We ran GGA-PBEsol on Mn5Ge3 in P63/mcm and found that its net magnetisation per formula unit is 13.28 μB.